DFT results

crystal & space group & case & theory & remark & result \\
\hline
ordered InTe$_{0.5}$Se$_{0.5}$ & R-3m & - & LAK & doubtful: it includes the strain energy of another functional's geometry & formation energy from the elements -0.40 eV per atom \\
U(PO$_4$)F$_2$ & Pmmn & - & r2SCAN+rVV10 & - & separation of the two highest valence bands in the VBM spin channel 0.00 eV \\
Y$_5$TiN$_6$ & C2/m & - & r2SCAN & - & per-atom electron population of the occupied Y(4d) states 1.5; centre of gravity of the occupied Y 4d states with respect to the Fermi energy -3.54 eV; per-atom electron population of the occupied Ti(3d) states 2.2; centre of gravity of the occupied Ti 3d states with respect to the Fermi energy -3.52 eV; per-atom electron population of the occupied N(2p) states 4.2; centre of gravity of the occupied N 2p states with respect to the Fermi energy -3.47 eV \\
Mn$_5$Co$_6$Ga & Cmmm & - & r2SCAN & - & formation energy from the elements -0.15 eV per atom \\
VCuPd$_2$ & I-4m2 & - & HSE06 & - & calculated bandgap 0.00 eV \\
SrZnSi & P6$_3$/mmc & - & HSE06 + spin-orbit coupling & - & intrinsic Seebeck coefficient along the a axis at 300 K -7 μV/K; intrinsic Seebeck coefficient along the a axis at 600 K 2 μV/K; intrinsic Seebeck coefficient along the a axis at 900 K 11 μV/K; thermopower S (undoped, c direction, 300 K) -40 μV/K; thermopower S (undoped, c direction, 600 K) -66 μV/K; thermopower S (undoped, c direction, 900 K) -91 μV/K \\
SrLaGaO$_4$ & I4mm & Mg atom occupying a Ga lattice site, under the most favorable growth conditions for the defect & r2SCAN with HSE06 band edges & further charges may be stable & formation energy in the +1 charge state with the Fermi level at the valence band maximum 1.23 eV; formation energy in the -1 charge state with the Fermi level at the valence band maximum 1.94 eV \\
TaGeAs & P4/nmm & - & r2SCAN, with independent particles & - & 365 nm k value of the film 2.68; film refractive index at 365 nm 4.05 \\
Fe6SnSi & P4/mmm & - & r2SCAN & - & log-log slope of magnetic moment versus volume 0.75; bulk modulus B 157 GPa \\
Co$_2$HfIn & Fm-3m & - & r2SCAN & - & g(E$_F$) 0.27 per eV per atom \\
FeCr$_2$Te$_4$ & C2/m & - & phonons alone in PBEsol, with the spins held in order, at 300 K & relaxed again to an a axis 8% shorter than its try's & phonon-limited electron MFP at 300 K 5.2 nm; resistivity due to electron-phonon scattering at 300 K 88.17 μΩ cm \\
La$_3$BiTe$_2$ & Cmmm & - & r2SCAN+rVV10 & - & density of states at the Fermi energy including spin-orbit interaction 0.52 per eV per atom \\